AgCuPdSn (F-43m)
functional: MACE-MPA-0 (machine-learned potential)
unit cell volume (16 atoms): 269.0 Å³

Th2As2N (Cmcm)
functional: r²SCAN
unit cell volume: 460.6 Å³
number of formula units Z: 4
volume per atom: 23.03 Å³

Hf₄CoGe (P4/mcc, No. 124)
functional: r²SCAN
unit cell volume: 223.4 Å³
number of atoms in the cell: 12
volume per atom: 18.62 Å³

thiourea (CH₄N₂S) (Pnma, No. 62)
functional: DFT-LDA
volume of the conventional unit cell: 296.9 Å³
number of formula units Z: 4

SrBaHf₂O₆ (P4/mmm, No. 123)
functional: SevenNet-0+D3(BJ) (machine-learned potential)
cell volume: 142.9 Å³
number of formula units Z: 1
volume per atom: 14.29 Å³

BaZr₈Te₉ (P6̄m2, No. 187)
functional: r²SCAN
cell volume V: 462.6 Å³
number of atoms in the cell: 18

NbTi₃Si₂Ge₂ (Pmm2, No. 25)
functional: PET-OMAD-S (machine-learned potential)
cell volume: 122.7 Å³
number of atoms in the cell: 8
volume per atom: 15.34 Å³

antifluorite lithium telluride
functional: GGA-PBEsol
unit cell volume (12 atoms): 268.0 Å³

Li₂Mo₃Ir₁₅ (Cmmm, No. 65)
functional: r²SCAN
unit cell volume (Z = 2): 562.8 Å³

GaAl₃As₂Bi₂ (Cm, No. 8)
functional: PET-OMAD-S (machine-learned potential)
volume of the conventional unit cell (16 atoms): 432.5 Å³

NbV₂C₂ (R3̄m, No. 166)
functional: optB88-vdW
unit cell volume (hexagonal axes, 15 atoms): 168.1 Å³
volume per atom: 11.21 Å³

Al₆N₂As₃Sb (P3m1, No. 156)
functional: LAK
conventional cell volume (12 atoms): 236.6 Å³
volume per atom: 19.72 Å³

LiZrRuSb (F4̄3m, No. 216)
functional: GGA-PBEsol
cell volume (16 atoms): 259.5 Å³

tetragonal CuMnAs (P4/nmm)
functional: MACE-MPA-0 (machine-learned potential)
unit cell volume (Z = 2): 88.06 Å³

BaMgIn (P4/nmm)
functional: r²SCAN
conventional cell volume (6 atoms): 206.9 Å³
volume per atom: 34.49 Å³

BaAg₂Zn₃ (Cmcm, No. 63)
functional: r²SCAN
unit cell volume: 515.0 Å³
number of atoms in the cell: 24

CaFeSi₂O₆ (C2/c, No. 15)
functional: HSE
volume of the unit cell: 454.8 Å³
number of atoms in the cell: 40
volume per atom: 11.37 Å³

YNi₃Ga₂ (P6/mmm, No. 191)
functional: r²SCAN
unit cell volume: 87.78 Å³
number of atoms in the cell: 6

ZnPSe₃ (R3̄, No. 148)
functional: r2SCAN+D3(BJ)
unit cell volume (hexagonal axes): 679.6 Å³
number of atoms in the cell: 30
volume per atom: 22.65 Å³

HfC₂ (P6/mmm, No. 191)
functional: MACE-MPA-0 (machine-learned potential)
volume of the unit cell: 27.68 Å³
number of atoms in the cell: 3

YPd₂As₂ (P3̄m1, No. 164)
functional: HSE
unit cell volume (Z = 1): 97.28 Å³

Ga2AlNSb2 (Imm2)
functional: PET-OMat-S (machine-learned potential)
volume of the unit cell: 267.8 Å³
number of atoms in the cell: 12
volume per atom: 22.32 Å³

TaGeSi (Fdd2)
functional: DFT-LDA
volume of the conventional unit cell (Z = 8): 356.3 Å³

LaDyTi₂O₅S₂ (C2/m, No. 12)
functional: r²SCAN
conventional cell volume: 683.8 Å³
number of formula units Z: 4

TiNbRu₂ (Pmma, No. 51)
functional: MACE-MPA-0 (machine-learned potential)
unit-cell volume: 122.9 Å³
number of atoms in the cell: 8
volume per atom: 15.36 Å³

KSmSe₂ (R3̄m, No. 166)
functional: r²SCAN
conventional cell volume (hexagonal axes, Z = 3): 369.5 Å³
volume per atom: 30.79 Å³

Fe₂O(BO₃) (P2₁/c, No. 14)
functional: r2SCAN+U
unit cell volume (Z = 4): 278.9 Å³

VFe₂Zn (P4/mmm, No. 123)
functional: r²SCAN
volume of the unit cell: 49.92 Å³
number of formula units Z: 1

Ba₂HfS₄ (I4/mmm, No. 139)
functional: r²SCAN
volume of the unit cell (14 atoms): 385.0 Å³
volume per atom: 27.50 Å³

ZnNiPtO₄ (Imma, No. 74)
functional: r2SCAN+U
cell volume V: 307.2 Å³
number of formula units Z: 4

VPtSe₄ (P3̄m1, No. 164)
functional: PBE+D3(BJ)
volume of the conventional unit cell (6 atoms): 120.2 Å³

MgSnP₂ (P2₁/c, No. 14)
functional: r²SCAN
unit cell volume: 437.4 Å³
number of formula units Z: 4
volume per atom: 27.34 Å³